Computed values

## Sr6TiO8 (Fm-3m), vacant Sr site (Vac_Sr)
r2SCAN with HSE06 band edges results
emission width at 300 K (electron capture at charge -1): 0.67 eV